Computed values

We ran DFT (r2SCAN) on Li(O₂)₄ in R-3m, no. 166 and found that its solar absorptance of an opaque sample is 72 %, its visible light transmission (VLT) through a 10 nm film is 95 %, its bandwidth of hyperbolic dispersion is 0.56 eV and its average imaginary part of the interband relative permittivity (800–2500 nm) is 4.6.